DFT results

We ran r2SCAN on Cd2Ru(CN)6 (space group P-31m, trigonal) and found that its ΔE_hull is 133 meV/atom, its atomization energy per atom is 5.40 eV per atom and its crystal density is 3.46 g/cc.
We ran r2SCAN+rVV10 on CsAgSnCl6 (space group P312, trigonal) and found that its electric field gradient (EFG) Vzz at tin nuclei is -0.34 ×10²¹ V/m², its asymmetry parameter η of the Sn EFG tensor is 0.00, its electric field gradient (EFG) Vzz at chlorine nuclei is 16.5 ×10²¹ V/m², its asymmetry parameter η of the Cl EFG tensor is 0.35, its size of the Cl NMR quadrupolar coupling CQ is 32.7 MHz and its max. NQR freq. (Cl) is 16.7 MHz.
When Ta3PoI7 (space group P3m1, trigonal) is calculated with HSE06, the calculated min. direct gap is 1.07 eV, the calculated electronic band gap Eg with SOC included is 0.90 eV and the calculated minimum vertical band gap in the presence of SOC is 0.91 eV.
We ran r2SCAN on Ba3Sc2Ge4O14 (space group C2, monoclinic) and found that its clamped-ion dielectric permittivity ε(∞) is 3.39, its ionic contribution to the dielectric constant is 9.12, its index of refraction (n) is 1.84, its birefringence magnitude is 0.038, its electronic zero-frequency reflectivity R(0) is 0.088 and its electronic contribution to the polarizability is 36.2 Å³ per formula unit.
We ran r2SCAN on Ca8Mg2Au (space group C2/m, monoclinic) and found that its mean atoms-in-molecules (AIM) basin volume for Ca is 21.1 Å3, its mean atoms-in-molecules (AIM) basin volume for Mg is 74.0 Å3 and its mean atoms-in-molecules (AIM) basin volume for Au is 66.8 Å3.
We ran r2SCAN+rVV10 on melt-quenched amorphous Ge0.07Te0.38Se0.55 (remark: a learned potential made the glass) and found that its volumetric mass density is 4.92 g/cc.
When CuZnMnSnSe4 (space group I-4) (at 300 K) is calculated with r2SCAN+rVV10, the Λ_median of heat-carrying phonons is 6.0 nm, the median group velocity vg of the heat carriers is 1.5 km s⁻¹ and the median relaxation time τ of the heat carriers is 5.1 ps.
When Mg4S2SeTe (space group P4mm, tetragonal) is calculated with AM05, the ΔHf is -1.18 eV per atom.
We ran r2SCAN on hexagonal Laves phase ScOs2 and found that its electrical resistivity of a square nanowire 8 nm wide at room temperature (r2SCAN) is 38.2 μΩ·cm.
When CsAgMgTe2 (space group I-4m2, tetragonal) is calculated with PET-OMat-S+D3(BJ) (machine-learned potential), the K0 is 24 GPa.
We ran MS0 on FrRb3Se2 (space group P-4m2, tetragonal) and found that its mean atomic volume is 46.2 Å^3/atom.
We ran r2SCAN on HfTi3CN3 (space group Pm-3m, cubic) and found that its mean atoms-in-molecules (AIM) basin volume for Hf is 10.1 Å3, its mean atoms-in-molecules (AIM) basin volume for Ti is 8.0 Å3, its mean atoms-in-molecules (AIM) basin volume for C is 13.2 Å3 and its mean atoms-in-molecules (AIM) basin volume for N is 11.5 Å3.